Simulation summary

Task: estimate the r2SCAN+rVV10 shifted to the HSE06 gap result for triclinic Sm₃CBr₅ (space group P1̄) (remark: 4f levels left out).
Answer: computed optical absorption onset relative to E_g 0.22 eV, optical absorption edge at 10 μm⁻¹ (direct transitions only) 1.85 eV, α at 589 nm (direct transitions only) 20 per μm and η_max of an ideal 0.5 μm thick solar cell (direct transitions only) 23.6 %

Task: estimate the r2SCAN+U shifted to the HSE06 gap result for monoclinic CsNiO₂ (space group C2/m).
Answer: computed optical absorption onset relative to E_g 0.03 eV, optical absorption edge at 10 μm⁻¹ (direct transitions only) 3.11 eV, α at 589 nm (direct transitions only) 0.00 per μm and η_max of an ideal 0.5 μm thick solar cell (direct transitions only) 4.3 %

Q: What does r2SCAN meta-GGA give for hexagonal LaPd₃Zn₂ (space group P6/mmm)?
A: The absolute value of the nuclear quadrupole coupling constant of palladium is 151 MHz, the highest zero-field quadrupole resonance frequency of the Pd nuclei is 44.8 MHz, the electric field gradient V_zz at Zn is -6.09 ×10²¹ V/m², the Zn quadrupolar asymmetry parameter η_Q is 0.00, the absolute value of the nuclear quadrupole coupling constant of zinc is 18.0 MHz and the highest zero-field quadrupole resonance frequency of the Zn nuclei is 5.39 MHz.

Q: What does r2SCAN meta-GGA give for orthorhombic BeMgCdSSe₂ (space group Pmn2₁) (superlattice with a 2 + 2 repeat)?
A: The conduction-band effective mass is 0.22 m_0.

Task: estimate the r2SCAN meta-GGA result for anti-NiAs-type NbN (uniaxial strain ε = +0.8% along [0001]) (remark: without LO-TO splitting).
Answer: maximum zone-center phonon frequency (no LO-TO splitting) 656 cm-1

Task: estimate the SevenNet-0 (machine-learned potential) result for SrNiGeN (space group P4/nmm).
Answer: stiffness matrix element C44 29.93 GPa, Poisson's ratio (Voigt–Reuss–Hill average) 0.338, isotropic aggregate V_P 4.268 km/s, transverse elastic wave velocity in the polycrystal 2.111 km/s and Debye temperature Θ_D from the average sound velocity 276.7 K

Q: What does r2SCAN meta-GGA give for Cd4Te3O11(TeO3) (space group P-1)?
A: The VB1–VB2 splitting is 0.00 eV.

Task: estimate the r2SCAN+rVV10 result for tetragonal Cs₂CaYbP₂ (space group P4̄m2).
Answer: absolute value of the nuclear quadrupole coupling constant of calcium 2.70 MHz, highest zero-field quadrupole resonance frequency of the Ca nuclei 0.578 MHz, electric field gradient V_zz at P 1.32 ×10²¹ V/m² and P quadrupolar asymmetry parameter η_Q 0.13

Task: estimate the r2SCAN+rVV10 with HSE06 band edges result for Cmmm BiTi8O7(010) on P63mc BeO(10-10) (remark: this method failed a lab check: a barrier's change between two metals on one substrate).
Answer: electron injection barrier 4.14 eV and hole injection barrier 5.45 eV

Q: What does HSE06 hybrid DFT give for the (0 1 0) monoclinic Sr₃In₄Ga₂ surface (space group C2/m) (9.7 Å slab) (remark: doubtful: it includes the strain energy of another functional's geometry)?
A: The specific surface energy is 0.72 J m-2.

Q: What does DFT (PBEsol) give for trigonal TlMgRhI₆ (space group P312)?
A: The hole eff. mass (directional harmonic avg.) is 2.551 m_0, the Hill shear modulus is 7.43 GPa, the VRH Young's modulus is 19.53 GPa, the stiffness matrix element C11 is 35.23 GPa and the stiffness matrix element C12 is 17.53 GPa.

Task: estimate the r2SCAN meta-GGA result for Mn5Ga2Si (space group I4/mmm).
Answer: volume per atom 12.8 Å^3/atom

Task: estimate the PET-OMat-S (machine-learned potential) result for orthorhombic Ti₃PtB₄ (space group Pmmm).
Answer: lowest q = 0 optical phonon frequency ν_opt (minus sign if imaginary) 134.9 cm-1

Q: What does r2SCAN+rVV10 with HSE06 band edges give for tetragonal InGaAs₂(112) [zincblende (110)] grown on cubic Ge(110), coincidence cell 3?
A: The band offset VBM(InGaAs₂) − VBM(Ge) is -0.452 eV and the band offset CBM(InGaAs₂) − CBM(Ge) is -0.564 eV.

Q: What does HSE06 hybrid DFT give for trigonal AgNiAlF₆ (space group P3̄1c)?
A: The highest Ni on-site moment magnitude within atom-centered spheres is 1.76 μ_B.

Q: What does r2SCAN+rVV10 give for monoclinic Ba₅TeS₄ (space group C2/m) (at T = 300 K)?
A: The phonon thermal conductivity in the a direction inside one 100 nm grain is 1.7 W/(m K), the lattice contribution to the thermal conductivity along b within one grain of size 100 nm is 2.0 W/(m K) and the lattice thermal conductivity along the c axis within a single 100 nm grain is 1.8 W/(m K).

Task: estimate the DFT (PBEsol) result for cinnabar-type HgTe ((112̄0) in-plane biaxial strain of +2%, no out-of-plane cell relaxation).
Answer: lowest q = 0 optical phonon frequency ν_opt (minus sign if imaginary) 17.36 cm-1

Task: estimate the r2SCAN meta-GGA result for RhSbSe (space group P213).
Answer: maximum longitudinal piezoelectric coefficient e_33* 0.17 C/m², longitudinal piezoelectric d constant maximised over direction 1.3 pC/N, largest shear component of the piezoelectric strain tensor 2.3 pC/N, hydrostatic d coefficient magnitude 0.0 pC/N, piezoelectric voltage constant g_33 maximized over crystal orientation 5.9 mV m/N and maximum thickness-mode electromechanical coupling coefficient k_t² 0.1 %

Task: estimate the DFT (PBEsol) result for sodium on the niobium site in fergusonite LuNbO₄ (1/4 substitution).
Answer: total spin magnetic moment of the cell 4 μ_B and maximum site-projected spin moment 0.505 μ_B

Q: What does r2SCAN+rVV10 give for monoclinic CuAl(101̄) with a tetragonal NbP(101) overlayer?
A: The ideal work of separation (W_sep) is 2.61 J m-2, the shortest interatomic distance across the interface is 2.24 angstrom and the contact potential V_c is 0.01 eV.

Task: estimate the r2SCAN+rVV10 result for the (1 1 1) orthorhombic TiNb₂ surface (space group Fmmm).
Answer: workfunction 4.03 eV

Task: estimate the r2SCAN meta-GGA result for monoclinic Pd₃Cu₂Au₈ (space group P2/m).
Answer: Pd 4d orbital occupancy per atom 9.4, occupied Pd 4d band center relative to the Fermi level -2.17 eV, Cu 3d orbital occupancy per atom 9.8, occupied Cu 3d band center relative to the Fermi level -2.46 eV, Au 5d orbital occupancy per atom 9.8 and occupied Au 5d band center relative to the Fermi level -4.24 eV

Q: What does r2SCAN meta-GGA give for monoclinic Dy₂CuB₈O₁₆ (space group P2₁/c)?
A: The hole effective mass along b is 4.6 m_0 and the hole mass parallel to the c-axis is 13 m_0.

Task: estimate the r2SCAN meta-GGA result for trigonal SrOsTeO₆ (space group P312).
Answer: maximum integrated spin magnetization within an atomic sphere 1.08 μ_B

Task: estimate the HSE06 hybrid DFT result for ZrSnO4 (space group Cmmm) (temperature: 300).
Answer: highest principal lattice thermal conductivity at 300 K from the Peierls–Boltzmann equation with the HSE06 hybrid functional 41.21 W/(m K), average isotopically pure lattice thermal conductivity at 300 K (BTE, HSE06) 31.33 W/(m K), 4-phonon scattering normalised by total scattering for heat-transporting modes at 300 K (phonon Boltzmann equation, HSE06 hybrid DFT) 3.4 %, thermal-conductivity-weighted median phonon mean free path at 300 K from HSE06 BTE calculations 63.6 nm, HSE06 lattice thermal conductivity in the a direction at 300 K from the phonon BTE 24.50 W/(m K) and κ_L along b at 300 K (BTE, HSE06) 25.64 W/(m K)

Task: estimate the HSE06 hybrid DFT result for rhombohedral AcHAt₂ (space group R3m).
Answer: computed monolayer band gap 4.12 eV

Q: What does DFT (PBEsol) give for monoclinic Ti₅Al₂ (space group C2/m) (pressurized to 12 GPa)?
A: The lowest q = 0 optical phonon frequency ν_opt (minus sign if imaginary) is 169.3 cm-1.

Task: estimate the r2SCAN and r2SCAN+rVV10 result for trigonal ZrMo₂O₈ (space group P3̄m1).
Answer: electronic dielectric constant 3.89, ε_ion 8.28, refr. index 1.97, birefringence magnitude 0.164, R (below E_g) 0.107 and electronic polarizability volume 19.7 Å³ per formula unit

Task: estimate the r2SCAN with HSE06 band edges result for Na vacancy in NaBa3TaO6 (space group R-3c) (remark: further charges may be stable).
Answer: N_unpaired (q = +1) 0.00, N_unpaired (q = 0) 1 and N_unpaired (q = -1) 0.00

Q: What does r2SCAN+rVV10 give for KNaGa2Br8 (space group R-3)?
A: The conduction-band effective mass parallel to the ab plane is 0.43 m_0 and the electron mass parallel to the c-axis is 0.64 m_0.

Q: What does r2SCAN meta-GGA give for the (0 1 0) orthorhombic WRhPt surface (space group Imm2) (9.7 Å slab)?
A: The computed band gap is 0.00 eV.

Q: What does r2SCAN meta-GGA give for monoclinic Ag₃P₁₁ (space group Cm)?
A: The average self-force constant of Ag is 56 N/m and the average self-force constant of P is 197 N/m.